DFT results

Calculations on Co₂AgS₄ (Fd3̄m) (at 5 GPa) with DFT (PBEsol) yield a calculated VBM–CBM gap of 0.00 eV.